{"compound": "LaY3Cu2", "space_group": "P4/mmm, #123", "method": "r²SCAN", "mean atoms-in-molecules (AIM) charge on La [e]": -0.23, "mean atoms-in-molecules (AIM) charge on Y [e]": 1.23, "mean atoms-in-molecules (AIM) charge on Cu [e]": -1.73}
{"compound": "Re(0001)/FeSi-type RhSi(001) interface", "method": "r²SCAN+rVV10", "separation work [J m⁻²]": 4.15, "adhesion work (no more than twice the surface energy of the metal) [J m⁻²]": 4.15, "contact angle θ [°]": 73, "vertical distance across the interface [Å]": 1.99}
{"compound": "Sc5GaAl4", "space_group": "P4/mmm", "method": "r²SCAN", "unscreened free-carrier plasma energy ħω_p [eV]": 3.45, "lowest unscreened intraband plasma energy over electric-field directions [eV]": 3.09, "energy of the lowest-lying plasmon [eV]": 14.49, "plasmonic quality factor −ε1/ε2 at 633 nm": 0.04, "solar absorptance at zero transmittance [%]": 43, "fraction of daylight transmitted by a 10-nm-thick film [%]": 17}
{"compound": "titanium disulphide (TiS2)", "space_group": "R-3m, #166", "system": "silicon-on-titanium substitution (Si_Ti), at the defect's most favorable μ limit", "method": "r²SCAN+rVV10 with HSE06 band edges", "formation energy at the VBM for charge state +2 [eV]": 1.72, "formation energy at the VBM for charge state 0 [eV]": 0.89}